DFT results

According to WC, NaTlMnH6 (F-43m) (remark: not the ground state) has a cell volume of 420.0 Å³ and a number of formula units Z of 4. According to r2SCAN+rVV10, Cs$_3$SbTe$_4$ (Pnma) has a cell volume of 1500 Å³, a number of formula units Z of 4 and a volume per atom of 46.88 Å³. At the r2SCAN+D3(BJ)-ATM level, the strontium copper aluminum silicide SrCuAl$_2$Si (C2) shows a cell volume of 191.0 Å³ and a number of formula units Z of 2. At the r²SCAN level, Ni$_2$CoAl intermetallic (P4/mmm) shows a cell volume of 44.84 Å³ and a number of formula units Z of 1. At the r²SCAN level, marcasite CrSb$_2$ shows a cell volume (6 atoms) of 140.8 Å³ and a volume per atom of 23.47 Å³. At the PET-OMAD-S (machine-learned potential) level, TeSe (P4/mmm) shows a cell volume (Z = 1) of 52.50 Å³ and a volume per atom of 26.25 Å³. At the r2SCAN+rVV10 level, PtTeSe$_4$ (C2/m) shows a cell volume (12 atoms) of 296.5 Å³ and a volume per atom of 24.71 Å³. According to GGA-PBE, SnSi3O8 (Immm) has a cell volume of 220.2 Å³ and a number of atoms in the cell of 24. According to r²SCAN, the palladium gold germanide Pd$_5$AuGe (P4/mmm) has a cell volume of 111.3 Å³ and a number of atoms in the cell of 7. At the r2SCAN+rVV10 level, the indium zirconium nitride InZr$_3$N$_5$ (Cmcm) shows a cell volume of 443.2 Å³ and a number of atoms in the cell of 36. According to r2SCAN+U, BaSrCuO3 (Imm2) has a cell volume (12 atoms) of 190.1 Å³. At the RPBE level, the barium gallium tin selenide Ba$_4$Ga$_4$SnSe$_{12}$ (P$\bar{4}$2$_1$c) shows a cell volume of 1342 Å³ and a number of formula units Z of 2. At the r2SCAN+rVV10 level, AlB2-type YB$_2$ shows a cell volume of 36.27 Å³ and a number of formula units Z of 1. According to r2SCAN+rVV10, the strontium bismuth copper telluride SrBiCuTe$_3$ (P2$_1$/m) has a cell volume (Z = 2) of 377.6 Å³ and a volume per atom of 31.47 Å³. At the rSCAN level, the barium palladium ruthenium germanide BaPdRuGe$_2$ (I$\bar{4}$m2) shows a cell volume of 217.0 Å³ and a number of formula units Z of 2. According to GGA-PBEsol, CsSrBrCl$_2$ (P4mm) has a cell volume of 188.3 Å³, a number of atoms in the cell of 5 and a volume per atom of 37.67 Å³.